Crystal & Symmetry & Functional & Total spin moment [μB per formula unit] \\
\hline
ferroelectric LiTaO$_{3}$ & R3c, no. 161 & r2SCAN+rVV10 & 0.00 \\